[DFT-r2SCAN] Eu3Al2P4 (C2/c): total spin moment per formula unit = 21.00 μB
[DFT-r2SCAN] KCrGe3O8 (P-1) (remark: another spin order may be lower): total spin moment per formula unit = 3.00 μB
[r2SCAN+U] Mg₂MnAl₂V₃O₂(PO₄)₄(OH)F (Pm) (remark: the magnetic order is undecided): total spin moment per formula unit = 0.00 μB
[DFT-PBEsol] Mo₃ReS₄Se₄ (P-6m2): total spin moment per formula unit = 0.10 μB
[BEEF-vdW] Mn3Ir (Pm-3m): total spin moment per formula unit = 2.55 μB
[DFT (LDA)] TiCrI₆ (R3) (remark: another spin order may be lower): total spin moment per formula unit = 4.0 μB
[DFT (LDA)] IrCo₃Ru (R3m) (remark: another spin order may be lower): total spin moment per formula unit = 3.46 μB
[DFT-r2SCAN] Ba₃Sr₂Sc₄NbO₁₃ (P4/mmm) (remark: the magnetic order is undecided): total spin moment per formula unit = 0.14 μB
[DFT-HSE06] Mg₃BeS₄ (P-43m): total spin moment per formula unit = 0.00 μB
[r2SCAN+rVV10] TaOI₂Br (Cm): total spin moment per formula unit = 0.00 μB
[DFT-r2SCAN] InSnBr₃ (R3c): total spin moment per formula unit = 0.00 μB
[PBEsol+U] PbCrO₃ (Pm-3m) (remark: not the ground state): total spin moment per formula unit = 2.00 μB
[DFT-r2SCAN] YTaON₂ (Cc): total spin moment per formula unit = 0.00 μB
[vdW-DF-cx] Ni2SiO4 (Fd-3m) (remark: in its own antiferromagnetic order): total spin moment per formula unit = 0.00 μB
[DFT-r2SCAN] ScMo₂N₄ (P6₃/mmc): total spin moment per formula unit = 0.00 μB
[DFT-r2SCAN] Lu₆Ni₂Ga (Immm): total spin moment per formula unit = 0.00 μB
[r2SCAN+D3(BJ)] ZrTa₂MoS₈ (Pmm2) (remark: doubtful: two programs disagree under rVV10; another spin order may be lower): total spin moment per formula unit = 0.93 μB
[DFT-r2SCAN] Ta₄NiH₅ (I-4m2): total spin moment per formula unit = 0.00 μB
[r2SCAN+rVV10] CsHf₃Bi₂Sb₃ (P6₃/mmc): total spin moment per formula unit = 0.00 μB
[DFT-r2SCAN] NiPtAl2 (P4/mmm): total spin moment per formula unit = 0.00 μB
[DFT-HSE06] CaV₂TcO₈ (C2/m): total spin moment per formula unit = 0.00 μB
[DFT (LDA)] Ru₂CoAl₂ (I4/mmm) (remark: another spin order may be lower): total spin moment per formula unit = 2.50 μB
[mBJ] NaY₂FeO₆ (R-3) (remark: another spin order may be lower): total spin moment per formula unit = 3.0 μB
[r2SCAN+SOC] NpIr2Si2 (P4/nmm) (remark: not the ground state): total spin moment per formula unit = 3.36 μB
[DFT-PBEsol] HfTi₂VO₈ (P-4m2) (remark: another spin order may be lower): total spin moment per formula unit = 0.91 μB
[DFT-HSE06] Ga₃AlP₄ (I-42m): total spin moment per formula unit = 0.00 μB
[DFT-r2SCAN] LaCuSbO (P4/nmm): total spin moment per formula unit = 0.00 μB
[HSE06+D3] NaSn₂I₅ (Pbam): total spin moment per formula unit = 0.00 μB
[HSE06+D3] Rb2Se2O5 (C2221): total spin moment per formula unit = 0.00 μB
[DFT-r2SCAN] RbCuF₆ (R-3m): total spin moment per formula unit = 0.00 μB
[r2SCAN+rVV10] BaPbO₃ (Pnma): total spin moment per formula unit = 0.00 μB
[DFT-r2SCAN] SmAu₂Ge₂ (P2₁/m) (remark: 4f moments left out): total spin moment per formula unit = 0.00 μB